DFT results

At the r2SCAN+rVV10 level, Pu4C2Br5 (C2/m, #12) shows a magnetisation of 0.90 T and a spin polarisation at Fermi level of 100 %.
At the r2SCAN+U level, Na2NiGaO4 (P2/m, #10) shows a magnetisation of 0.14 T.
According to DFT (r2SCAN), CrMnIrGa (F-43m, #216) has a magnetisation of 0.22 T and a spin polarisation at Fermi level of 87 %.
At the r2SCAN+U+rVV10 level, NiCrCl6 (P-31m) shows a magnetisation of 0.26 T and a spin polarisation at Fermi level of 98 %.
According to DFT (r2SCAN), HfCrGe (P-62m, #189) has a magnetisation of 0.48 T and a spin polarisation at Fermi level of -29 %.
At the DFT (r2SCAN) level, NbCo2Pd (P4/mmm) shows a magnetisation of 0.20 T and a spin polarisation at Fermi level of -67 %.
According to r2SCAN+U+rVV10, LiTl2MnBr6 (P21/c) has a magnetisation of 0.17 T.
According to r2SCAN+rVV10, Cs2KCu2Br6 (C2/m, #12) has a magnetisation of 0.030 T and a spin polarisation at Fermi level of -100 %.
According to DFT (r2SCAN), LaCoRu (Imma) has a magnetisation of 0.42 T and a spin polarisation at Fermi level of -44 %.
At the r2SCAN+rVV10 level, Pb2US4 (Pbam, #55) shows a magnetisation of 0.13 T.
According to DFT (r2SCAN), PbCrTcO6 (P312, #149) has a magnetisation of 0.30 T.
At the DFT (r2SCAN) level, CoIrGa2 (P4/mmm, #123) shows a magnetisation of 0.14 T and a spin polarisation at Fermi level of 20 %.
At the DFT (r2SCAN) level, Ni2RhZn (I4/mmm, #139) shows a magnetisation of 0.36 T and a spin polarisation at Fermi level of -15 %.
According to DFT (r2SCAN), FeSn3 (I4_1/acd, #142) has a magnetisation of 0.29 T and a spin polarisation at Fermi level of -7 %.
According to r2SCAN+U, Sr2CoReO6 (R-3, #148) has a magnetisation of 0.19 T and a spin polarisation at Fermi level of -100 %.
According to DFT (r2SCAN), NbCoNiRu (Pmmm, #47) has a magnetisation of 0.33 T and a spin polarisation at Fermi level of -50 %.